Simulation summary

Ti2Pd3Zn [P4mm, #99] by r2SCAN meta-GGA -> real permittivity ε′ at 633 nm 7.0, Im(ε) at 633 nm 18
α-TeO2 by BLYP -> lattice parameter a 5.152 angstrom, unit cell dimension c 7.812 angstrom; vs measured: a = 4.8 Å (tetragonal)
Zn5Ge [C2/m, #12], on the lattice of Pd5Ge by HSE06 hybrid DFT (remark: without LO-TO splitting) -> top zone-centre optical mode 204 1/cm
ZrGe2O6 [C2/c, #15], electron carriers by r²SCAN + SOC -> thermopower at 900 K for a doping level of 1e+18 cm⁻³ -675 μV/K, thermopower at 900 K for a doping level of 1e+19 cm⁻³ -477 μV/K, thermopower at 900 K for a doping level of 1e+20 cm⁻³ -282 μV/K, thermopower at 900 K for a doping level of 1e+21 cm⁻³ -100 μV/K
La6Sb3AsSe2 [C2/m, #12] by r²SCAN+rVV10 -> N(EF) including spin-orbit coupling 0.35 per eV per atom
Ba3Pt4In2 [C2/m, #12] by r2SCAN meta-GGA -> average volume per atom 26.7 Å3/atom
Cs2TeI2Cl4 [I4/mmm] by r²SCAN+rVV10 -> conduction-band effective mass 0.39 m_e
YCu2Sb2O4Se2 [I4/mmm, #139] by r²SCAN+rVV10 -> reflectivity for light of wavelength 450 nm 25 %, reflectivity for light of wavelength 550 nm 28 %, reflectivity for light of wavelength 633 nm 27 %, reflectivity for light of wavelength 650 nm 27 %
KLa2OsO6 [P21/c, #14] by HSE06 hybrid DFT -> calculated energy band gap 2.80 eV
Sc2PtZn [P4/mmm, #123] by r2SCAN meta-GGA -> unscreened Drude plasma frequency ħω_p 5.04 eV, lowest unscreened intraband plasma energy over electric-field directions 4.20 eV, energy of the lowest-lying plasmon 12.77 eV, −ε1/ε2 at 633 nm 0.46, total solar absorptance of an opaque surface 42 %, visible light transmittance of a 10 nm film 44 %
Ga3AlN3Sb [Cm, #8], +1.2% biaxial strain in the (001) plane by DFT (PBEsol) -> lowest q = 0 optical phonon frequency ν_opt (minus sign if imaginary) 107.2 1/cm
C14 Laves phase CsNa2 [P63/mmc] by r2SCAN meta-GGA -> L* value 88, a* 1, CIELAB yellow-blue coordinate b* 1, chroma C* 2
KGdS2 [R-3m, #166] by r²SCAN+rVV10 -> modulus of rigidity (G) 30.8 GPa, Young's modulus of elasticity 76.1 GPa, Poisson's ratio ν 0.23, theoretical density 4.15 g/cm3, bulk modulus 47.4 GPa, Ranganathan–Ostoja-Starzewski anisotropy index 0.53
Pb2SnO4 [I4/mmm, #139], at 12 GPa by GW (G0W0@PBEsol) -> calculated Eg^dir 2.761 eV
Fe3Ni4 [Immm, #71], (1 1 0) surface plane, 10.1 Å film by PET-OMat-S (machine-learned potential) -> surface energy per unit area 2.11 J/m²
C2H6N2O [P212121, #19] by r²SCAN+rVV10 -> distance to the convex hull 66 meV per atom, cohesive energy 4.24 eV/atom, theoretical density 1.33 g/cm3